crystal, space group, functional, remark, result
magnesium metaborate (MgB2O4), C2/c, r²SCAN+rVV10, -, volume of the unit cell 217.3 Å³; number of formula units Z 4; volume per atom 7.760 Å³
trigonal selenium, P3121, r²SCAN+rVV10, -, volume of the unit cell 80.49 Å³; number of atoms in the cell 3
HgCd4S5, I-4m2, DFT-r2SCAN, -, volume of the unit cell 510.2 Å³; number of formula units Z 2
Al2CuW, P4/mmm, DFT-r2SCAN, -, volume of the unit cell 56.48 Å³; number of atoms in the cell 4
LiIrNiGa, F-43m, SevenNet-l3i5 (machine-learned potential), -, volume of the unit cell (Z = 4) 199.4 Å³
MgZnCu, Imma, DFT-PBE, -, volume of the unit cell (Z = 4) 187.1 Å³; volume per atom 15.59 Å³
Ru2TaTi2V2Zr, P-4m2, DFT-PBEsol, -, volume of the unit cell (8 atoms) 122.3 Å³
BaCaO6RuSr, F-43m, WC, not the ground state, volume of the unit cell (40 atoms) 558.9 Å³